crystal & space group & functional & result \\
\hline
LiBiTe2 & R-3m & r²SCAN & unit cell volume (hexagonal axes) 359.3 Å³; number of atoms in the cell 12; volume per atom 29.94 Å³ \\
Zr4As5P3 & Pm & PET-OMAD-S (machine-learned potential) & volume of the conventional unit cell 213.6 Å³; number of formula units Z 1 \\
V4GaPb & P4/mmm & r²SCAN & conventional cell volume 91.05 Å³; number of atoms in the cell 6 \\
rocksalt TiB & - & r²SCAN & unit cell volume 92.88 Å³; number of formula units Z 4; volume per atom 11.61 Å³ \\
ferroelectric LiNbO3 & R3c & PBEsol & cell volume (hexagonal axes) 315.2 Å³; number of atoms in the cell 30; volume per atom 10.51 Å³ \\
chalcopyrite CuAlTe2 & - & PW91 & volume of the unit cell 457.5 Å³; number of formula units Z 4 \\
CoIrIn2 & Fm-3m & PBEsol & unit cell volume (Z = 4) 252.8 Å³ \\
chalcopyrite AgGaSe2 & - & PBE & cell volume V 411.7 Å³; number of atoms in the cell 16 \\
CsCl-type LaIn & - & LDA & conventional cell volume 57.22 Å³; number of atoms in the cell 2; volume per atom 28.61 Å³ \\
Mn3AlB4 & Pmmm & PBEsol & unit cell volume (8 atoms) 66.10 Å³ \\
LuNbCo4 & F-43m & MACE-MPA-0 (machine-learned potential) & volume of the unit cell 331.6 Å³; number of atoms in the cell 24; volume per atom 13.82 Å³ \\
KIn(TeO3)2 & Pnma & PBE+D3 & conventional cell volume 648.0 Å³; number of formula units Z 4 \\